MoTaTiO$_6$ in P$\bar{3}$1c, #163
functional: r²SCAN+U
electron eff. mass (ab plane): 1.7 m_e
electron effective mass along the c axis: 2.1 m_e

Nb$_2$Ba$_2$O$_7$ in Cmc2$_1$, #36, at a temperature of 300 K
functional: DFT-r2SCAN
heat-carrier mean free path (median): 5.2 nm
κ-weighted median phonon speed: 2.4 km/s
median heat-carrier lifetime: 2.9 ps